Task: estimate the r2SCAN meta-GGA result for monoclinic CuIr2Mg [C2/m, no. 12] (remark: metallic, and in good metals electrons carry most of the heat).
Answer: bulk/shear modulus ratio 2.61, longitudinal acoustic velocity 4.63 km s⁻¹, transverse sound velocity 2.33 km s⁻¹, Debye-averaged speed of sound 2.62 km s⁻¹, TD 323 K and minimum phonon thermal conductivity 0.89 W/m-K

Task: estimate the r2SCAN meta-GGA result for hexagonal AlNiYb [P-62m, no. 189] (remark: metallic, and in good metals electrons carry most of the heat).
Answer: bulk/shear modulus ratio 2.55, longitudinal acoustic velocity 4.05 km s⁻¹, transverse sound velocity 2.05 km s⁻¹, Debye-averaged speed of sound 2.30 km s⁻¹, TD 264 K and minimum phonon thermal conductivity 0.67 W/m-K

Task: estimate the r²SCAN+rVV10 result for orthorhombic ZrMnBa2S5 [Cmc2_1, no. 36].
Answer: bulk/shear modulus ratio 1.91, longitudinal acoustic velocity 4.44 km s⁻¹, transverse sound velocity 2.47 km s⁻¹, Debye-averaged speed of sound 2.75 km s⁻¹, TD 280 K and minimum phonon thermal conductivity 0.61 W/m-K

Task: estimate the r2SCAN meta-GGA result for rhombohedral Ta3Zn2Bi3O14 [R-3m, no. 166].
Answer: bulk/shear modulus ratio 2.13, longitudinal acoustic velocity 5.57 km s⁻¹, transverse sound velocity 2.99 km s⁻¹, Debye-averaged speed of sound 3.34 km s⁻¹, TD 425 K and minimum phonon thermal conductivity 1.2 W/m-K